formula; symmetry; method; result
magnesium tungsten fluoride (MgWF6); R-3; r2SCAN+U; ⟨μ_spin(W)⟩ including induced moments 2 μ_B
InHfRuO6; P42nm; r²SCAN; ⟨μ_spin(Ru)⟩ including induced moments 2.92 μ_B
hafnium vanadium nitride (Hf4VN4); I4/m; r²SCAN; ⟨μ_spin(V)⟩ including induced moments 1.22 μ_B
vanadium rhenium oxide (VRe2O9); Cmc21; r2SCAN+U+rVV10; ⟨μ_spin(V)⟩ including induced moments 1 μ_B
Ba3CoO5; I4/mcm; r2SCAN+U; ⟨μ_spin(Co)⟩ including induced moments 5 μ_B
silver palladium chromium sulfide (Ag2PdCr2S6); C2/m; r²SCAN; ⟨μ_spin(Cr)⟩ including induced moments 2.92 μ_B
francium cobalt oxide (Fr2CoO3); Cmcm; r²SCAN; ⟨μ_spin(Co)⟩ including induced moments 4.5 μ_B
Rb2TaCl6; I4/mmm; r2SCAN+rVV10; ⟨μ_spin(Ta)⟩ including induced moments 1 μ_B
Zr2AgTeO8; C2/m; r²SCAN; ⟨μ_spin(Ag)⟩ including induced moments 0.82 μ_B
Ba2Co(AsO4)2; P-1; r2SCAN+U; ⟨μ_spin(Co)⟩ including induced moments 3 μ_B
BaDy2CoO5; Immm; r²SCAN; ⟨μ_spin(Co)⟩ including induced moments 2.91 μ_B
barium titanium tantalum oxide (Ba3Ti2TaO9); P-3m1; r²SCAN; ⟨μ_spin(Ti)⟩ including induced moments 0.45 μ_B
La-V-Sn compound LaVSn3; P63/mmc; r²SCAN; ⟨μ_spin(V)⟩ including induced moments 1.77 μ_B
ErFeO3; Pnma; r²SCAN; ⟨μ_spin(Fe)⟩ including induced moments 4.73 μ_B
Y-Co-Ga compound Y2Co3Ga; P63/mmc; r²SCAN; ⟨μ_spin(Co)⟩ including induced moments 1.32 μ_B
CsKCo2Cl8; P-1; r2SCAN+U+rVV10; ⟨μ_spin(Co)⟩ including induced moments 4 μ_B